Simulation summary

Calculations on CuCrZrS4 (space group P2) with r2SCAN yield a Cu–S nearest-neighbor distance of 2.34 Å, a Cr–S nearest-neighbor distance of 2.41 Å and a Zr–S nearest-neighbor distance of 2.51 Å.
Calculations on Sc4AsSe2S (space group P2/m, monoclinic) with r2SCAN yield an occupation n_4p per Se atom of 4.8, an occupied Se 4p band centre relative to E_F of -4.89 eV, an occupation n_3p per S atom of 4.8 and an occupied S 3p band centre relative to E_F of -5.72 eV.
With r2SCAN, we obtain for AlSiP (space group P3m1) a largest ω_LO among the polar modes of 504 cm⁻¹.
Calculations on NbBeSi (space group Pnma, orthorhombic) with r2SCAN yield a calculated VBM–CBM gap of 0.00 eV.
Calculations on a H interstitial defect (H_i) in Ca2Ti3O8 (space group C2/m, monoclinic) with HSE06 (remark: further charges may be stable) yield an ε(0/+) − E_v of 3.88 eV and an E_c − ε(0/+) of 0.54 eV.
Calculations on electrons in BaSi (space group Cmcm) with r²SCAN with spin–orbit coupling (remark: The undoped crystal's own electrons and holes change the coefficient by 10 μV/K or more up to 10²¹ per cm³ at 300 K, up to 10²¹ at 600 K and up to 10²¹ at 900 K, and the second set's often at heavier doping and lower temperature too. Those values hang on the overlap, and on giving electrons and holes the same relaxation time. r2SCAN can close a real gap. HSE06 gives these bands no gap) yield a maximum PF/τ at 300 K of 0.77 ×10¹⁰ W/(m K² s), a maximum PF/τ at 600 K of 5.0 ×10¹⁰ W/(m K² s) and a maximum PF/τ at 900 K of 11 ×10¹⁰ W/(m K² s).
Calculations on a film of Sc (0001) on β-gallia-type Ga2O3 (100) with r²SCAN+rVV10 (remark: this method failed its lab check) yield an interface separation energy of 2.31 J m-2, an adhesion energy W_ad (capped at twice the metal's surface energy) of 2.31 J m-2 and a contact angle (CA) of 57 °.
With r2SCAN, we obtain for CaFe6Ga6 (space group Immm, orthorhombic) an unscreened plasma frequency of 2.85 eV, a square root of the mean-square Fermi velocity of 2.83 ×10⁵ m/s, a ρ_0λ product of 18.8 ×10⁻¹⁶ Ω m², a lowest plasma frequency ω_p of 2.68 eV, a ħω_p (max) of 3.15 eV and a ρλ product along the best axis of 16.3 ×10⁻¹⁶ Ω m².
With WC, we obtain for the (010) surface plane of Ag2HgSiS3Se (space group Cm, monoclinic) (3.9 Å film) (remark: doubtful: it includes the strain energy of another functional's geometry) a surface formation energy of 0.51 J m-2.
With r2SCAN, we obtain for Ba2Ag3In6 (space group P-62m, hexagonal) an unscreened plasma frequency of 2.98 eV, a square root of the mean-square Fermi velocity of 4.90 ×10⁵ m/s, a ρ_0λ product of 28.8 ×10⁻¹⁶ Ω m², a lowest plasma frequency ω_p of 2.31 eV, a ħω_p (max) of 3.99 eV and a ρλ product along the best axis of 14.9 ×10⁻¹⁶ Ω m².
Calculations on LiScRhSb (space group F-43m, cubic) with SevenNet-0 (machine-learned potential) yield a B_0 of 115 GPa.
With r²SCAN+rVV10, we obtain for a-(ZrO2)0.53(HfO2)0.47 (remark: a learned potential made the glass; this method failed its lab check; its conductivities tend to be low) a harmonic (Allen-Feldman) thermal conductivity at 600 K of 1.09 W m⁻¹ K⁻¹.
Calculations on LaPdCuAu (space group R3m) with r2SCAN yield a N(E_F) including spin-orbit coupling of 0.37 per eV per atom.
With r²SCAN+rVV10, we obtain for K2SnS3 (space group P-1) a band gap pressure coefficient of 19.1 meV/GPa, a calculated change in band gap per unit volumetric strain of -0.36 eV, a calculated rate of change of the minimum vertical gap with the natural logarithm of volume of -0.16 eV and an inverse volume compressibility of 19.0 GPa.
Calculations on the (111) surface plane of B2 LaMg (space group Pm-3m, cubic) (terminated by La over Mg and, on the other side, terminated by Mg over La) with r2SCAN yield an averaged surface energy E_surf of 1.00 J m-2 and a mean direction-averaged surface stress (tensile positive) of 0.4 N/m.
With r²SCAN+rVV10, we obtain for PtTeSe4 (space group C2/m, monoclinic) a shear modulus G of 16.3 GPa, an elastic modulus (E) of 42.4 GPa, a Poisson ratio (ν) of 0.30, a mass density of 7.15 g cm⁻³, an inverse volume compressibility of 31.1 GPa and a Ranganathan–Ostoja-Starzewski anisotropy index of 2.1.